First-principles data

compound; space group; case; method; result
La4PRhTe2; #10; -; r2SCAN+rVV10; "centre of gravity of the occupied P 3p states with respect to the Fermi energy -2.62 eV; Te 5s PDOS per atom integrated over occupied states 1.6; centre of gravity of the occupied Te 5s states with respect to the Fermi energy -11.71 eV; Te 5p PDOS per atom integrated over occupied states 4.4; centre of gravity of the occupied Te 5p states with respect to the Fermi energy -3.41 eV"
ordered Ta0.5Nb2.5Ir; #115; neutral point defect Ir_{Ta}, 32-atom cell; optB88-vdW; density of states N(E) averaged over approximately EF ± 0.4 eV 0.796 states/eV per atom
MnMoTiV; #99; -; DFT (r2SCAN); "energy width ΔE of the hyperbolic window 0.00 eV; interband ε2 averaged over 800–2500 nm 48"
Pt8Zn; #139; -; DFT (r2SCAN); "imaginary part of the interband dielectric function at 0.5 eV 137; imaginary part of the interband dielectric function at 0.75 eV 73; imaginary part of the interband dielectric function at 1 eV 49; imaginary part of the interband dielectric function at 1.25 eV 35; imaginary part of the interband dielectric function at 1.5 eV 27; imaginary part of the interband dielectric function at 2 eV 21"